DFT results

HfTiAs2 (P63mc), (10-11) surface, ending in As over Hf and As by r2SCAN meta-GGA => work function 4.23 eV